With r2SCAN, we obtain for Fe2Pd6Cu (No. 69) (remark: metallic, and in good metals electrons carry most of the heat) a bulk over shear modulus of 3.15, a longitudinal sound speed of 4.86 km/s, a transverse sound speed of 2.29 km/s, a mean sound speed of 2.58 km/s, a Debye temperature of 318 K and a minimum lattice thermal conductivity of 0.90 W/(m K).
With r2SCAN+rVV10, we obtain for C10H13ClO2 (P21) a bulk over shear modulus of 2.72, a longitudinal sound speed of 3.57 km/s, a transverse sound speed of 1.77 km/s, a mean sound speed of 1.99 km/s, a Debye temperature of 285 K and a minimum lattice thermal conductivity of 0.92 W/(m K).